Simulation summary

Cr8O21 (P-1) (element: Li) was studied in r2SCAN+U, where its mean binding energy of Li in the voids equals 3.72 eV per atom, its mean voltage on filling with Li equals 3.72 V, its swelling on filling with Li equals 12.6 %, its Li atoms taken up per formula unit equals 2 and its energy above rivals once filled with Li equals 72 meV per atom. Within r2SCAN+U, F7PbV (Pm) (element: Li) is found to have a mean binding energy of Li in the voids of 4.74 eV per atom, a mean voltage on filling with Li of 4.74 V, a swelling on filling with Li of 8.9 %, a Li atoms taken up per formula unit of 1 and an energy above rivals once filled with Li of 41 meV per atom.